DFT results

Within PW91, Hf1 S4 Zr1 [P4̄m2, tetragonal] is found to have a unit cell volume of 123.9 Å³ and a number of atoms in the cell of 6.
Within r2SCAN, Fe3 O7 Tl5 [P1, triclinic] is found to have a unit cell volume (Z = 1) of 299.1 Å³.
Ag1 Au4 Sn3 [Pmm2, orthorhombic] was studied in r²SCAN+SOC, where its unit cell volume (Z = 1) equals 176.1 Å³.
Within WC, InTe [Fm-3m] is found to have a unit cell volume of 234.7 Å³ and a number of formula units Z of 4.
Within PBEsol, In2AlPAs2 [Pm] is found to have a unit cell volume (12 atoms) of 305.0 Å³.
Within SCAN, Ge5 Si3 [P4̄3m, cubic] is found to have a unit cell volume (8 atoms) of 173.1 Å³.
Co3 Ga1 Nb2 [P6₃/mmc, hexagonal] was studied in PBEsol, where its cell volume V equals 154.6 Å³ and its number of formula units Z equals 2.
Within r2SCAN, Ag1 Bi1 S2 [R3̄m, rhombohedral] is found to have a cell volume V (hexagonal axes) of 267.0 Å³ and a number of atoms in the cell of 12.
Within SevenNet-0 (machine-learned potential), 6H-ZnS is found to have a volume of the unit cell of 243.0 Å³ and a number of formula units Z of 6.
Y3Ni2 [C2/m] was studied in r2SCAN, where its cell volume (Z = 4) equals 454.0 Å³.
Within PBEsol, B1 K2 O4 Sc1 [F4̄3m, cubic] is found to have a unit cell volume of 481.1 Å³ and a number of atoms in the cell of 32.
As4 Ba1 Cu2 [I4/mmm, tetragonal] was studied in r2SCAN, where its unit-cell volume (Z = 2) equals 316.4 Å³ and its volume per atom equals 22.60 Å³.
Bi1 Na1 Rb2 [P6₃/mmc, hexagonal] was studied in r2SCAN, where its unit cell volume (8 atoms) equals 349.1 Å³.
Al1 Cu1 Mg2 Te4 [I4̄2m, tetragonal] was studied in LDA, where its cell volume V equals 463.3 Å³ and its number of formula units Z equals 2.
Within PBE, Ge2 O8 Si1 Sn1 [Immm, orthorhombic] is found to have a volume of the conventional unit cell of 241.4 Å³ and a number of formula units Z of 2.
Within MACE-MPA-0 (machine-learned potential), C1 Hf4 O1 [P2/m, monoclinic] is found to have a volume of the conventional unit cell (6 atoms) of 94.83 Å³.